DFT results

- Zn₀.₀₆₂₅Mg₀.₉₃₇₅S/In₀.₄₃₇₅Al₀.₅₆₂₅P heterojunction, pseudomorphic on Ge(110): HSE06+SOC E_v(Zn₀.₀₆₂₅Mg₀.₉₃₇₅S) - E_v(In₀.₄₃₇₅Al₀.₅₆₂₅P) -1.840 eV, calculated energy gap of Zn₀.₀₆₂₅Mg₀.₉₃₇₅S 4.373 eV, calculated energy gap of In₀.₄₃₇₅Al₀.₅₆₂₅P 2.196 eV
- In0.75Al0.25As/In0.5Al0.5As0.125P0.875 on InP(001): HSE06+SOC E_v(In₀.₇₅Al₀.₂₅As) - E_v(In₀.₅Al₀.₅As₀.₁₂₅P₀.₈₇₅) 0.421 eV, calculated energy gap of In₀.₇₅Al₀.₂₅As 0.878 eV, calculated energy gap of In₀.₅Al₀.₅As₀.₁₂₅P₀.₈₇₅ 1.804 eV